W5Si3(110) (I4/mcm) deposited on BaF2(110) (Fm-3m); r2SCAN+rVV10 (remark: this method failed a lab check: work of separation); separation work: 0.85 J/m^2
SrSiO3(11-1) (C2/c) deposited on CdAs2(110) (I4122); r2SCAN+rVV10; separation work: 0.557 J/m^2; shortest interatomic distance across the interface: 2.22 Å; interfacial dipole shift: -0.652 eV
GaAs(110) (F-43m) deposited on AlGa3N4(010) (Cm) [wurtzite (11-20)]; r2SCAN+rVV10; separation work: 1.09 J/m^2; shortest interatomic distance across the interface: 1.93 Å; interfacial dipole shift: 0.000818 eV
P2/c ScTaO4(110) on F-43m CdSe(110); r2SCAN+rVV10; separation work: 0.43 J/m^2; shortest interatomic distance across the interface: 2.26 Å; interfacial dipole shift: -0.34 eV
LaB6(111) (Pm-3m) deposited on V(100) (Im-3m); r2SCAN+rVV10; separation work: 2.83 J/m^2; shortest interatomic distance across the interface: 2.07 Å; contact potential difference (CPD): 0.09 eV
ZnSe(110) (F-43m) deposited on Lu2O3(110) (Ia-3); r2SCAN+rVV10; separation work: 0.741 J/m^2; shortest interatomic distance across the interface: 1.96 Å; interfacial dipole shift: 1.71 eV
Co(0001) on ZnO(10−10) (wurtzite structure); r2SCAN+rVV10 (remark: this method failed a lab check: a work of adhesion's change between two substrates); ideal work of separation (W_sep): 1.79 J/m^2; W_ad (capped at 2γ_metal): 1.79 J/m^2; wetting angle θ: 107 degrees
LaMg(110) (Pm-3m) deposited on SrIn2O4(001) (Pnma); r2SCAN+rVV10 (remark: this method failed a lab check: work of separation); separation work: 3.71 J/m^2
HoMg(110) (Pm-3m) deposited on AlInN2(100) (Pmc21) [wurtzite (11-20)]; r2SCAN+rVV10 (remark: this method failed a lab check: work of separation); separation work: 2.92 J/m^2
Pm-3m BaSnO3(110) on P2/c MgWO4(110); r2SCAN+rVV10; separation work: 1.39 J/m^2; shortest interatomic distance across the interface: 1.90 Å; interfacial dipole shift: -0.391 eV
SrNbO3(100) (Pnma) deposited on P(010) (Cmce); r2SCAN+rVV10 (remark: this method failed a lab check: work of separation); separation work: 1.16 J/m^2
BaNb7O9(001) (P4/mmm) deposited on MgAu(110) (Pm-3m); r2SCAN+rVV10; separation work: 1.13 J/m^2; shortest interatomic distance across the interface: 2.11 Å; contact potential difference (CPD): -1.07 eV